Calculated properties

| Compound | Space group | Theory | Remark | Result |
|---|---|---|---|---|
| Cr(C3H6O)2(SCN)2 | No. 2 | r2SCAN+rVV10 | - | total magnetization per formula unit 0.00 Bohr magnetons |
| MnAu8Cu2 | No. 12 | HSE | another spin order may be lower | total spin moment 4.45 μB per formula unit |